First-principles data

r2SCAN run on CsK2NpO4 in #12 finished: electron mass (at 2° from [101]) = 0.62 m_e, electron mass (along b) = 1.9 m_e, electron mass (at 22° from c) = 2.8 m_e
r²SCAN with spin–orbit coupling run on TaRuSb in #216, negative charge carriers (e⁻) (remark: The undoped crystal's own electrons and holes change the coefficient by 10 μV/K or more up to 10¹⁸ per cm³ at 900 K, and the second set's often at heavier doping and lower temperature too. Those values hang on the gap, and on giving electrons and holes the same relaxation time. HSE06 gives these bands a gap of 1.27 eV) finished: highest power factor over relaxation time (300 K) = 8.2 ×10¹⁰ W/(m K² s), highest power factor over relaxation time (600 K) = 31 ×10¹⁰ W/(m K² s), highest power factor over relaxation time (900 K) = 60 ×10¹⁰ W/(m K² s)
r²SCAN+rVV10 run on tetragonal AgGaSe2(110) with a cubic NaCl(100) overlayer finished: work of separation = 0.182 J/m², shortest distance across = 2.32 Å, interface dipole = -0.686 eV
r²SCAN+rVV10 shifted to the HSE06 gap run on KSnBi in P63mc finished: refractive index at long wavelengths = 3.90, electronic permittivity = 15.2, refractive index at 589 nm = 4.29, birefringence at long wavelengths = 0.411, birefringence at 589 nm = 1.761, onset of direct absorption at 1 per μm = 0.25 eV
BEEF-vdW run on Li3AsSe4 in #215 finished: shear modulus (Hill average) = 14.13 GPa, Young's modulus (Hill average) = 36.03 GPa, elastic constant C11 = 39.20 GPa, elastic constant C12 = 20.50 GPa, elastic constant C44 = 18.63 GPa, Poisson's ratio (Hill average) = 0.275
r2SCAN run on NbMoSiC3 in P3m1, P3m1 order with 36% unlike pairs finished: volume = 12.5 Å³ per atom
r2SCAN run on β-lead tellurite finished: static dielectric constant = 23.8
vdW-DF3-opt2 run on Heusler Rh2MnGe in Fm-3m finished: spin moment of Rh = 0.00 μB, spin moment of Mn = 3.48 μB
r²SCAN with HSE06 band edges run on chalcopyrite magnesium germanium phosphide, antisite germanium on the magnesium sublattice, in the growth that favours it most finished: formation energy with Fermi level at valence band top (charge +2) = -0.76 eV, formation energy with Fermi level at valence band top (charge +1) = 0.27 eV, formation energy with Fermi level at valence band top (charge 0) = 1.58 eV, formation energy with Fermi level at valence band top (charge -1) = 3.88 eV, formation energy with Fermi level at valence band top (charge -2) = 6.11 eV
r2SCAN run on URuGa in #189 finished: permittivity at 633 nm (ε1) = 3.9, permittivity at 633 nm (ε2) = 27
r²SCAN+rVV10 shifted to the HSE06 gap run on C10H8N2O2S in #2 finished: refractive index at long wavelengths = 1.87, electronic permittivity = 3.49, refractive index at 589 nm = 1.94, birefringence at long wavelengths = 0.515, birefringence at 589 nm = 0.603, Abbe number = 17
PBEsol run on BiSbTi4O11 in #8 finished: volume = 12.0 Å³ per atom
r²SCAN+rVV10 run on Zr(0001)/La2O3(0001) (A-type sesquioxide type) interface (remark: this method failed a lab check: a work of adhesion's change between two substrates) finished: work of separation = 1.71 J/m², work of adhesion (at most twice the metal's surface energy) = 1.71 J/m², contact angle = 97.1 degrees
r²SCAN+rVV10 run on a-Ge0.6Bi0.34Si0.06O1.83 (remark: a learned potential made the glass) finished: Cahill-Pohl minimum thermal conductivity at 300 K = 0.63 W/(m K), Cahill-Pohl minimum thermal conductivity at high temperature = 0.66 W/(m K), longitudinal speed of sound = 3.35 km/s, transverse speed of sound = 1.90 km/s
r²SCAN+rVV10 run on ZrTiS6 in Pm finished: quadrupole coupling size (Ti) = 4.78 MHz, highest NQR line (Ti) = 0.970 MHz
r²SCAN+rVV10 run on amorphous Ge28As27Se25Te20 (remark: a learned potential made the glass) finished: density = 4.905 g/cm³, Young's modulus = 24.644 GPa, mean coordination = 2.813, mean bond length = 2.507 Å, formation energy = -0.021 eV/atom
r2SCAN run on SrMg2AuGe in I4mm finished: mean Bader charge (Sr) = 1.40 e, mean Bader charge (Mg) = 1.48 e, mean Bader charge (Au) = -2.21 e, mean Bader charge (Ge) = -2.14 e
r2SCAN run on YRhCu4 in #216 finished: unscreened plasma energy of free electrons = 3.75 eV, lowest plasmon = 12.77 eV, plasmonic quality −ε1/ε2 at 633 nm = 0.06, sunlight absorbed by an opaque piece = 37 %, daylight through a 10 nm film = 21 %, mean interband ε2 from 800 to 2500 nm = 45
r2SCAN run on InAl2F9 in #150 finished: mean Bader charge (In) = 2.28 e, mean Bader charge (Al) = 2.65 e, mean Bader charge (F) = -0.84 e
r²SCAN+U and HSE06 run on Sr2Co3O8 in #2 finished: highest polar longitudinal frequency = 728 cm-1
r2SCAN run on Sr2PdPt3Al4 in #115 finished: electron phonon coupling lambda = 0.44, three lowest branches share of lambda = 40 %, superconducting temperature = 0.31 K, superconducting temperature anisotropic = 0.35 K, superconducting temperature by McMillan's formula = 0.40 K, superconducting temperature by Allen and Dynes formula = 0.40 K
r2SCAN run on Hf4Ru3Rh in I4/mmm finished: unscreened plasma energy of free electrons = 4.24 eV, least unscreened plasma energy over polarisations = 3.78 eV, lowest plasmon = 12.59 eV, sunlight absorbed by an opaque piece = 46 %, daylight through a 10 nm film = 29 %, width of hyperbolic range = 0.00 eV
r²SCAN+rVV10 with HSE06 band edges run on kesterite-type Cu2ZnSnS4(100)/orthorhombic perovskite NaMgF3(010) finished: valence offset (film less substrate) = 4.03 eV, conduction offset (film less substrate) = -4.25 eV
r2SCAN run on CoTi2S4 in C2/m finished: nearest neighbours (Co–S) = 2.36 Å, nearest neighbours (Ti–S) = 2.42 Å